According to MS-PBEl, Nb3Si (No. 59) has a cell volume V of 133.5 Å³ and a number of formula units Z of 2.
According to DFT-r2SCAN, Cu3SiTe3 (R-3) has a unit cell volume (hexagonal axes) of 1212 Å³ and a number of formula units Z of 6.
According to r²SCAN+rVV10, Y3BiO6 (P-1) has a unit-cell volume of 1220 Å³ and a number of formula units Z of 8.
According to DFT-r2SCAN, LaAlTcO5 (C2/c) has a unit-cell volume of 409.3 Å³, a number of atoms in the cell of 32 and a volume per atom of 12.79 Å³.
At the MACE-MPA-0 (machine-learned potential) level, K2VNbO6 (No. 6) (remark: doubtful) shows a conventional cell volume of 151.0 Å³ and a number of formula units Z of 1.
According to DFT-r2SCAN, Ag5Zn4 (No. 139) has a volume of the conventional unit cell of 284.0 Å³ and a number of formula units Z of 2.
At the WC level, beta-tin Si (No. 141) shows a unit-cell volume of 60.54 Å³ and a number of atoms in the cell of 4.
At the DFT-PBEsol level, CdHg2ZnS4 (Cm) shows a cell volume V of 375.9 Å³ and a number of formula units Z of 2.